DFT results

Cs2U2O7 (C2/m) (at 300 K) was studied in DFT (r2SCAN), where its lattice thermal conductivity within one 100 nm grain (a) equals 1.6 W/(m K), its lattice thermal conductivity within one 100 nm grain (b) equals 1.7 W/(m K) and its lattice thermal conductivity within one 100 nm grain (c) equals 0.81 W/(m K). Within SevenNet-l3i5 (machine-learned potential), monoclinic Mo6C5 (molybdenum carbide) (C2/m, monoclinic) is found to have a shear modulus (Hill average) of 69.53 GPa, a Young's modulus (Hill average) of 190.9 GPa, a Poisson's ratio (Hill average) of 0.373, a longitudinal speed of sound in a polycrystal of 6.350 km/s, a transverse speed of sound in a polycrystal of 2.859 km/s and an elastic Debye temperature of 428.0 K. orthorhombic intermetallic CoPdNi4 (Cmmm, orthorhombic) (+2.25% equibiaxial strain in (001)) was studied in PBEsol+DMFT, where its largest lasting moment of a d shell in the paramagnet equals 1.689 μB and its largest instantaneous moment of a d shell equals 1.907 μB. orthorhombic TiNb3Si2 (titanium niobium silicide) (Fmm2, orthorhombic) was studied in mBEEF, where its volume equals 16 Å³/atom. Within r2SCAN+rVV10, monoclinic Zn2Sc2S5 (zinc scandium sulfide) (Cc, monoclinic) is found to have a calculated band gap of 1.3 eV. Within r2SCAN+U+rVV10, Cr3SeI6Br (P3m1) is found to have a formation energy of -0.6 eV/atom. cubic Zr6In2S (zirconium indium sulfide) (Fm-3m, cubic) was studied in DFT (r2SCAN), where its electrons per atom (filled shells, S 3p) equals 4.3 and its band centre from the valence band top (filled shells, S 3p) equals -5.97 eV. tetragonal intermetallic Ba2Pt4GaSn3 (P-4m2, tetragonal) was studied in DFT (r2SCAN), where its resistivity times mean free path along worst axis equals 33.0 ×10⁻¹⁶ Ω m². Within r2SCAN+rVV10, BaGdCuTe3 (Cmcm) is found to have an energy above hull of 0.0 meV/atom, a cohesive energy of 4.49 eV/atom, a density of 6.57 g/cm³ and a formation energy with spin-orbit coupling of -1.460 eV/atom. Within DFT (r2SCAN), triclinic Sr2FeRuO6 (strontium iron ruthenium oxide) (P1, triclinic) is found to have a formation energy of -2.2 eV/atom. Within DFT (r2SCAN), monoclinic Sr3CaIr2O9 (strontium calcium iridium oxide) (P21/c, monoclinic) is found to have a nearest neighbours (Ir–O) of 1.91 Å, a nearest neighbours (Ca–O) of 2.23 Å and a nearest neighbours (Sr–O) of 2.50 Å. Within DFT (r2SCAN), monoclinic NdY3S6 (neodymium yttrium sulfide) (P21/m, monoclinic) is found to have a shear modulus of 35.6 GPa, a Young's modulus of 92.5 GPa, a Poisson ratio of 0.30, a density of 4.21 g/cm³, a hydrostatic bulk modulus of 75.6 GPa and a universal anisotropy index of 0.28. C10H12O4N2 (P-1) was studied in r2SCAN+rVV10, where its energy above hull equals 154 meV/atom, its cohesive energy equals 4.89 eV/atom and its density equals 1.57 g/cm³. The (100) surface of MgHg3S4 (P-43m) (ending in half a plane of Hg over 2 S) was studied in r2SCAN+rVV10, where its outer atoms move out from slab middle (Hg) equals -1.22 Å. NbPd2Pt2 (C2/m) was studied in DFT (r2SCAN), where its volume equals 15 Å³/atom. HfO2 with a largely disordered IrZr overlayer, with 2 interfacial O atoms per nm² was studied in DFT (r2SCAN) (remark: a learned potential made the glass; this method failed its lab check), where its effective work function equals 3.985 eV.